Simulation summary

HSE06 + SOC gives holes in LiAg3O2 in Ibam, No. 72 a (PF/τ)_max (300 K, abs(S) ≥ 100 μV/K) of 6.9 ×10¹⁰ W/(m K² s).
HSE06, of the electrons alone, at long wavelengths predicts that Bi2Si2O7 in Fd-3m has an optical birefringence of 0.000 and a refractive index n of 2.233.
SevenNet-0 (machine-learned potential) gives Rb2NaTa3S9 in P-3m1, No. 164 an elastic constant C44 of 36.57 GPa, a ν_VRH of 0.310, a longitudinal acoustic velocity (polycrystalline average) of 4.751 km/s, a S-wave velocity of the polycrystalline material of 2.491 km/s and an elastic Debye temperature θ_D of 292.8 K.
DFT-r2SCAN predicts that ScPd2Al in P63/mmc has a hyperbolic bandwidth of 0.00 eV and a mean imaginary part of the interband dielectric function from 800 to 2500 nm of 28.
r²SCAN with HSE06 band edges predicts that a F-on-S substitution in CuAuIn2S4 in Fmm2, No. 42 (8d (0.22, 0, 0.86), at the defect's most favourable chemical potentials) has a formation energy at the VBM for charge state +1 of -0.02 eV and a formation energy at the VBM for charge state -1 of 3.05 eV.
HSE03 predicts that the (100) Cu8In surface in I4/mmm, No. 139 (15.5 Å thick film) has a calculated bandgap of 0.00 eV.
HSE06 + SOC predicts that n-type carriers in BaAuSe3 in P2_1/m, No. 11 has a 300 K Seebeck coefficient when doped to 1e+18 carriers per cubic centimeter of -3 μV K⁻¹, a 300 K Seebeck coefficient when doped to 1e+19 carriers per cubic centimeter of -3 μV K⁻¹, a 300 K Seebeck coefficient when doped to 1e+20 carriers per cubic centimeter of -1 μV K⁻¹ and a 300 K Seebeck coefficient when doped to 1e+21 carriers per cubic centimeter of 3 μV K⁻¹.
DFT-r2SCAN gives La6Cu6O17 in C2/m, No. 12 a C46 of 2.1 GPa.
DFT-r2SCAN gives ZrAl in P4/mmm, No. 123 a reflectance at 450 nm of 47 %, a reflectance at 550 nm of 47 %, a reflectance at 633 nm of 49 % and a reflectance at 650 nm of 50 %.
r²SCAN+rVV10 gives GaSiSe in R-3m, No. 166 (for T = 300 K) a lattice component of thermal conductivity (κ_l) of 25 W/(m·K), a κ_lat without phonon-isotope scattering of 27 W/(m·K), a lattice thermal conductivity including grain-boundary scattering (100 nm grains) of 11 W/(m·K), a lattice component of thermal diffusivity of 15 mm²/s, an isochoric heat capacity Cv of 1.59 MJ/(m³ K) and an anharmonic phonon line width in % of frequency (heat-capacity-weighted average) of 0.59.
vdW-DF2 gives Ti3Sn in Pmmn, No. 59 (under uniaxial strain of +1% in the [001] direction) a density of states within about 0.2 eV of the Fermi energy of 1.162 states/eV per atom.
DFT (LDA) predicts that In2Al3PAs4 in I-4m2, No. 119 (strained +3.6% in shear between [001] and [100]) has a calculated min. direct gap of 0.914 eV.
DFT-r2SCAN predicts that Sr2EuPaO6 in C2/m has a modulus of the Eu atomic spin moment with SO coupling of 5.91 μB and a net spin moment with SOC of 5.98 μB per formula unit.
DFT-r2SCAN gives Na2GeSiS4 in Pmn2_1, No. 31 a ΔE_f of -0.91 eV/atom.
HSEsol predicts that NaCl-type potassium iodide has an elastic constant C33 of 29.6 GPa, an elastic constant C44 of 3.7 GPa and an elastic constant C66 of 3.7 GPa. Measurements on KI (Fm-3m) find a C44 of 3.7 GPa (rocksalt).
r²SCAN+U predicts that K5NaCe2(SO4)6 in C2/m, No. 12 has a Bader partial charge averaged over K sites of 0.90 e, a Bader partial charge averaged over Na sites of 0.91 e, a Bader partial charge averaged over Ce sites of 2.31 e, a Bader partial charge averaged over S sites of 4.07 e and a Bader partial charge averaged over O sites of -1.44 e.
r²SCAN with HSE06 band edges predicts that In on Si's site in Fe3Al2Si3 in P-1 (site 2i at 0.46 0.59 0.65) (remark: further charges may be stable) has a (-/2-) double acceptor level above the valence band of 0.61 eV and a (-/2-) double acceptor level below the conduction band of 0.39 eV.
DFT-r2SCAN predicts that Pd3InAl2 in P4/mmm, No. 123 has a ΔE_f of -0.79 eV/atom.
DFT-r2SCAN gives Mg2PdO4 in Cmmm, No. 65 (for T = 600 K) a phononic part of the thermal conductivity for heat flow along the crystallographic a axis of 7.1 W/(m·K), a lattice contribution to the b-axis thermal conductivity of 5.8 W/(m·K) and a lattice thermal conductivity along the c axis of 22 W/(m·K).
DFT-r2SCAN gives La2Rh5InB2 in P4/mbm, No. 127 an optical absorption per unit volume of a small spherical particle in water between 400 and 700 nm of 12 μm²/μm³ and an optical absorption per unit volume of a small spherical particle in water between 700 and 1350 nm of 7.7 μm²/μm³.
PET-OMat-S (machine-learned potential) predicts that TaNbPd10 in C2/m, No. 12 has a frequency of the lowest Γ-point optical mode (negative values denote imaginary frequencies) of 70.25 cm^-1.
DFT-r2SCAN predicts that Zn8Se7S in F-43m, No. 216 has an electron occupation of the 3d subshell per zinc atom of 10, a barycentre of the filled part of the Zn 3d band referenced to the valence band edge E_v of -6.40 eV, an electron occupation of the 4p subshell per selenium atom of 5.2, a barycentre of the filled part of the Se 4p band referenced to the valence band edge E_v of -2.46 eV, an electron occupation of the 3p subshell per sulfur atom of 5.2 and a barycentre of the filled part of the S 3p band referenced to the valence band edge E_v of -2.95 eV.
r²SCAN+rVV10 predicts that AuSnAsTe3 in P2_1/m, No. 11 has a ΔE_f of -0.03 eV/atom.
DFT (LDA) predicts that InGa4As2Sb3 in Imm2, No. 44 (+2% biaxial strain parallel to (001), zero out-of-plane strain) has an energy relative to the unstrained structure of 8.433 meV atom⁻¹ and an average in-plane stress (tensile positive) of 2.425 GPa.
r²SCAN+rVV10 predicts that AgGaS2(101) on an AgAlTe2(101) substrate has a work of separation per unit area of 0.66 J m-2, a shortest distance across the interface of 2.32 Å and an interfacial dipole shift of -0.06 eV.
DFT-r2SCAN predicts that Sc2CoIn8 in P4/mmm, No. 123 has a maximum ρλ over the transport axes of 30.2 ×10⁻¹⁶ Ω m².
r²SCAN+U+rVV10 predicts that PbFe2Cl6 in C2/c, No. 15 has a modulus of the Fe atomic spin moment with SO coupling of 3.47 μB.
DFT-r2SCAN predicts that Cs2Al2As2O7 in Imm2 has a highest electromechanical coupling k² in the thickness-shear mode of 7.1 %, a largest effective transverse piezoelectric coefficient of a clamped film of 0.54 C/m2 and a maximum energy harvesting figure of merit of 4.8 GPa.
DFT-r2SCAN predicts that GdWN3 in P2_1/m, No. 11 has a B/G of 2.39, a longitudinal elastic wave velocity (v_l) of 5.09 km/s, a S-wave velocity V_S of 2.64 km/s, a Debye velocity of 2.96 km/s, a Debye temperature of 351 K and a theoretical minimum κ_L of 0.92 W/(m·K).
r²SCAN+rVV10 and r²SCAN gives SrLa2Te4 in I-42d, No. 122 (remark: signs depend on the cell's orientation) a piezoelectric coefficient d14 of -10.3 pC/N and a piezoelectric coefficient d36 of -11.2 pC/N.
DFT-PBEsol predicts that AlPSSe3 in P1 has a frequency of the lowest Γ-point optical mode (negative values denote imaginary frequencies) of 57.22 cm^-1, an ε_∞ (isotropic average) of 6.788 and an orientationally averaged refractive index in the long-wavelength limit of 2.605.
r²SCAN+rVV10 predicts that YCuTe2 in P3m1, No. 156 has a principal component of the electric field gradient at the yttrium site of -0.024 ×10²¹ V/m², a η of the EFG at Y of 0.00, a principal component of the electric field gradient at the copper site of -0.77 ×10²¹ V/m², a η of the EFG at Cu of 0.00, an absolute value of the nuclear quadrupole coupling constant of copper of 4.08 MHz and a highest NQR transition frequency for Cu of 2.04 MHz.